Task: estimate the HSE06 result for La<sub>2</sub>MgO<sub>4</sub> (Cmce).
Answer: calculated E<sub>g</sub> (direct) 4.67 eV and calculated band-gap energy (incl. SOC) 4.65 eV

Task: estimate the r2SCAN result for Sr<sub>3</sub>ZnPdO<sub>6</sub> (R-3c).
Answer: calculated E<sub>g</sub> (direct) 2.52 eV

Task: estimate the HSE06 result for VW<sub>3</sub>(PO<sub>4</sub>)<sub>6</sub> (P1).
Answer: calculated E<sub>g</sub> (direct) 1.58 eV

Q: What does PBE0 give for alpha-MnS?
A: The calculated E<sub>g</sub> (direct) is 4.27 eV.

Task: estimate the HSE06+D3 result for Cu2BeSiTe4 (Pmn21).
Answer: calculated E<sub>g</sub> (direct) 1.27 eV, calculated band-gap energy (incl. SOC) 0.79 eV, density 5.86 g/cm3 and energy relative to the most stable decomposition products 8 meV/atom

Q: What does HSE06 give for Ba<sub>3</sub>Al<sub>2</sub>(HPO<sub>3</sub>)<sub>6</sub> (R-3)?
A: The calculated E<sub>g</sub> (direct) is 7.26 eV and the calculated band-gap energy (incl. SOC) is 7.11 eV.

Task: estimate the HSE06 result for K<sub>2</sub>SiN<sub>2</sub> (Ibam).
Answer: calculated E<sub>g</sub> (direct) 3.52 eV and calculated band-gap energy (incl. SOC) 3.22 eV

Q: What does HSE06 give for ilmenite-type MnSnO3 (R-3)?
A: The calculated E<sub>g</sub> (direct) is 2.52 eV and the calculated band-gap energy (incl. SOC) is 2.45 eV.